orthorhombic Pd2Pt2Zn (Immm, orthorhombic)
functional: r2SCAN
formation energy relative to the convex hull: 43 meV/atom
E_coh per atom: 4.48 eV atom⁻¹
density of states at the Fermi level: 0.96 per eV per atom
unrenormalised electronic heat capacity coefficient: 11.30 mJ/(mol K²)
density: 15.04 g/cm³
formation energy per atom including spin-orbit coupling: -0.259 eV atom⁻¹

Cu2SiTe2Se (Cmc21)
functional: r²SCAN, harmonic, at constant volume
Cv (r2SCAN, harmonic, T = 298 K): 141.0 J/(mol K)

tetragonal Rb2IrBr5Cl (I4mm, tetragonal)
functional: r²SCAN+rVV10
formation energy relative to the convex hull: 3 meV/atom
E_coh per atom: 3.18 eV atom⁻¹
density of states at the Fermi level: 0.61 per eV per atom
unrenormalised electronic heat capacity coefficient: 12.87 mJ/(mol K²)
density: 4.98 g/cm³
formation energy per atom including spin-orbit coupling: -1.202 eV atom⁻¹

orthorhombic Sc4GaTe (Pnma, orthorhombic)
functional: r2SCAN
formation energy relative to the convex hull: 16 meV/atom
E_coh per atom: 4.27 eV atom⁻¹
density of states at the Fermi level: 0.62 per eV per atom
unrenormalised electronic heat capacity coefficient: 8.70 mJ/(mol K²)
density: 4.68 g/cm³
formation energy per atom including spin-orbit coupling: -0.731 eV atom⁻¹

tetragonal Ni5IrZn4 (P4/mmm, tetragonal)
functional: r2SCAN
formation energy relative to the convex hull: 24 meV/atom
E_coh per atom: 3.81 eV atom⁻¹
density of states at the Fermi level: 0.54 per eV per atom
unrenormalised electronic heat capacity coefficient: 12.7 mJ/(mol K²)
density: 10.52 g/cm³
formation energy per atom including spin-orbit coupling: -0.188 eV atom⁻¹

MgCu2Al (P63/mmc)
functional: r2SCAN
formation energy relative to the convex hull: 46 meV/atom
E_coh per atom: 3.47 eV atom⁻¹
density of states at the Fermi level: 0.25 per eV per atom
unrenormalised electronic heat capacity coefficient: 2.36 mJ/(mol K²)
density: 5.03 g/cm³

monoclinic Y2MnSi2 (C2/m, monoclinic)
functional: r2SCAN
formation energy relative to the convex hull: 0.0 meV/atom
E_coh per atom: 4.94 eV atom⁻¹
density of states at the Fermi level: 0.14 per eV per atom
unrenormalised electronic heat capacity coefficient: 1.65 mJ/(mol K²)
density: 4.75 g/cm³

tetragonal YMgPt2Sb2 (P-4m2, tetragonal)
functional: PBEsol
mean coefficient of linear thermal expansion at T = 300 K: 10.71 10⁻⁶/K
overall Grueneisen parameter (T = 300 K): 1.858
Cp (300 K): 147.42 J/(mol K)
S(298.15 K): 229.20 J/(mol K)

orthorhombic Sr2Ti2O5 (Imma, orthorhombic)
functional: r2SCAN
formation energy relative to the convex hull: 70 meV/atom
E_coh per atom: 6.19 eV atom⁻¹
density of states at the Fermi level: 0.24 per eV per atom
unrenormalised electronic heat capacity coefficient: 5.13 mJ/(mol K²)
density: 4.80 g/cm³

tetragonal Ti6ZnSn (P4/mmm, tetragonal), (001) biaxial strain, ε = +0.75%
functional: PBEsol+DMFT
γel: 27.824 mJ/(mol K²)

orthorhombic Mn5Co6Ge (Immm, orthorhombic)
functional: r2SCAN
formation energy relative to the convex hull: 46 meV/atom
E_coh per atom: 4.20 eV atom⁻¹
density of states at the Fermi level: 0.53 per eV per atom
unrenormalised electronic heat capacity coefficient: 14.9 mJ/(mol K²)
density: 8.45 g/cm³

Sc2ZnS (Cmcm)
functional: r2SCAN
formation energy relative to the convex hull: 21 meV/atom
E_coh per atom: 4.36 eV atom⁻¹
density of states at the Fermi level: 0.58 per eV per atom
unrenormalised electronic heat capacity coefficient: 5.52 mJ/(mol K²)
density: 4.21 g/cm³

tetragonal VO (P4/nmm, tetragonal)
functional: PBEsol+DMFT
γel: 5.908 mJ/(mol K²)

monoclinic SrMg11Pt (C2/m, monoclinic)
functional: r2SCAN
formation energy relative to the convex hull: 35 meV/atom
E_coh per atom: 2.22 eV atom⁻¹
density of states at the Fermi level: 0.54 per eV per atom
unrenormalised electronic heat capacity coefficient: 16.5 mJ/(mol K²)
density: 3.05 g/cm³
formation energy per atom including spin-orbit coupling: -0.187 eV atom⁻¹

rhombohedral NbZn3Al3 (R-3m, rhombohedral)
functional: r2SCAN
formation energy relative to the convex hull: 74 meV/atom
E_coh per atom: 3.29 eV atom⁻¹
density of states at the Fermi level: 0.22 per eV per atom
unrenormalised electronic heat capacity coefficient: 3.57 mJ/(mol K²)
density: 5.20 g/cm³

tetragonal Sc2Pd9Ag (P4/mmm, tetragonal)
functional: r2SCAN
formation energy relative to the convex hull: 18 meV/atom
E_coh per atom: 4.57 eV atom⁻¹
density of states at the Fermi level: 0.85 per eV per atom
unrenormalised electronic heat capacity coefficient: 24.0 mJ/(mol K²)
density: 10.23 g/cm³

rhombohedral Ra2AmB6O12 (R-3, rhombohedral)
functional: r2SCAN
formation energy relative to the convex hull: 17 meV/atom
E_coh per atom: 6.46 eV atom⁻¹
density of states at the Fermi level: 0.05 per eV per atom
unrenormalised electronic heat capacity coefficient: 2.3 mJ/(mol K²)
density: 5.46 g/cm³
formation energy per atom including spin-orbit coupling: -2.812 eV atom⁻¹

cubic PtIrSi (F-43m, cubic)
functional: LDA
softest optical mode frequency at q = 0 (negative if unstable): 189.5 cm⁻¹
mean coefficient of linear thermal expansion at T = 300 K: 6.128 10⁻⁶/K
overall Grueneisen parameter (T = 300 K): 1.952
Cp (300 K): 68.34 J/(mol K)
S(298.15 K): 87.72 J/(mol K)

ZnGa4Al15 (P4/mmm)
functional: r2SCAN
formation energy relative to the convex hull: 51 meV/atom
E_coh per atom: 3.28 eV atom⁻¹
density of states at the Fermi level: 0.35 per eV per atom
unrenormalised electronic heat capacity coefficient: 16.2 mJ/(mol K²)
density: 3.88 g/cm³

cubic HfCoRhZn (F-43m, cubic)
functional: r2SCAN
formation energy relative to the convex hull: 40 meV/atom
E_coh per atom: 5.03 eV atom⁻¹
density of states at the Fermi level: 0.28 per eV per atom
unrenormalised electronic heat capacity coefficient: 2.64 mJ/(mol K²)
density: 11.7 g/cm³
formation energy per atom including spin-orbit coupling: -0.539 eV atom⁻¹

Pd3Al (Pm-3m)
functional: PBEsol+DMFT
γel: 6.012 mJ/(mol K²)

Zr2Al4C5 (R-3m)
functional: r2SCAN
isochoric heat capacity CV at T = 50 K: 12 J/(mol K)
isochoric heat capacity CV at T = 100 K: 56 J/(mol K)
isochoric heat capacity CV at T = 200 K: 139 J/(mol K)
isochoric heat capacity CV at T = 298 K: 190 J/(mol K)
isochoric heat capacity CV at T = 600 K: 248 J/(mol K)
isochoric heat capacity CV at T = 1000 K: 264 J/(mol K)

trigonal BaTiRuO6 (P-31m, trigonal)
functional: PBEsol+DMFT
γel: 10.395 mJ/(mol K²)

orthorhombic Zr4RuCu (Cmmm, orthorhombic), (100) biaxial strain, ε = -0.5%
functional: PBEsol+DMFT
γel: 8.436 mJ/(mol K²)